Compound  Space group  Functional  Unit cell volume (Z = 1) [Å³]  Volume per atom [Å³]
tetragonal hafnium platinum nickel germanide Hf2PtNiGe2  P-4m2  r2SCAN  107.3  17.88